formula & symmetry & case & functional & result \\
\hline
TlPbI3 & Cmcm & +2.4% biaxial strain in the (001) plane & r²SCAN & electron effective mass 0.40 m_0 \\
Na$_3$LiH$_4$Se$_4$ & P1 & - & HSE06+BSE & E$_b$ (lowest direct exciton) 0.817 eV; lowest dipole-allowed exciton energy 2.914 eV; BSE refractive index at 589 nm 2.058 \\
Sr$_2$GaBiP & P2$_1$/m & - & HSE06 & theoretical band gap E$_g$ 0.00 eV \\
RhIrPt & P3m1 & - & HSE06 & theoretical band gap E$_g$ 0.00 eV \\
BaSr$_2$Al$_2$Sn$_2$ & Immm & - & r²SCAN & enthalpy of formation -0.63 eV per atom \\
ZrZn$_2$Ge & P4/mmm & (111) surface plane & r²SCAN & surface energy σ 1.17 J m⁻² \\
La$_4$V$_5$Si$_4$O$_{22}$ & P-1 & - & r2SCAN+U and HSE06 & frequency ω of the strongest infrared-active mode 405 cm⁻¹; IR intensity of the most intense mode 2334 km/mol; total IR intensity 38806 km/mol; maximum polar-mode LO frequency ω$_{LO}$ 1179 cm⁻¹ \\
Mn$_4$CoIrSi$_2$ & P-4m2 & - & r²SCAN & Mn 3d orbital occupancy per atom 5.8; centroid of the occupied Mn 3d PDOS (E$_F$ = 0) -2.75 eV; Co 3d orbital occupancy per atom 7.9; centroid of the occupied Co 3d PDOS (E$_F$ = 0) -2.69 eV; Ir 5d orbital occupancy per atom 8.1; centroid of the occupied Ir 5d PDOS (E$_F$ = 0) -3.97 eV \\
Ti2Mn5AlB2 & P4/mbm & - & r²SCAN & zz component of the Ti electric-field-gradient tensor in its principal axis system -1.74 ×10²¹ V/m²; Ti quadrupolar asymmetry parameter η$_Q$ 0.95; Ti quadrupolar coupling magnitude 10.4 MHz; highest pure quadrupole resonance frequency of titanium 2.01 MHz; zz component of the Al electric-field-gradient tensor in its principal axis system 0.37 ×10²¹ V/m²; Al quadrupolar asymmetry parameter η$_Q$ 0.00 \\
Cs$_2$BeTe$_2$ & Ibam & - & HSE06 & theoretical minimum vertical gap between the valence and conduction bands 3.32 eV \\
Zr$_2$CN & Pmma & - & PBEsol & density of states within about 0.2 eV of the Fermi energy 0.383 states/eV per atom \\
SrYAgSSe$_2$ & Cmcm & - & PBEsol & electron effective mass 0.64 m_0 \\
double perovskite Y$_2$NiMnO$_6$ & - & - & r²SCAN & mass per unit volume 5.97 g/cm^3; decomposition energy (negative if stable) -41 meV/atom; cohesive energy (E$_{coh}$) 6.18 eV per atom \\
tricalcium tungstate (010) grown on tin dioxide (100), coincidence cell 2 & - & - & r2SCAN+rVV10 & W$_{sep}$ 2.14 J m⁻²; d$_{min}$ (film–substrate) 2.01 Å; interface dipole -2.38 eV \\
La$_2$Ni$_6$Al & P-3m1 & - & r²SCAN & La 5d orbital occupancy per atom 2.6; centroid of the occupied La 5d PDOS (E$_F$ = 0) -2.71 eV; La 4f orbital occupancy per atom 0.3; centroid of the occupied La 4f PDOS (E$_F$ = 0) -1.72 eV; Ni 3d orbital occupancy per atom 8.9; centroid of the occupied Ni 3d PDOS (E$_F$ = 0) -1.75 eV \\
TlCdCl$_3$ & Pnma & holes & HSE06 + spin-orbit coupling & Seebeck coefficient (1e+18 cm⁻³ doping, 900 K) 686 uV/K; Seebeck coefficient (1e+19 cm⁻³ doping, 900 K) 488 uV/K; Seebeck coefficient (1e+20 cm⁻³ doping, 900 K) 289 uV/K; Seebeck coefficient (1e+21 cm⁻³ doping, 900 K) 98 uV/K \\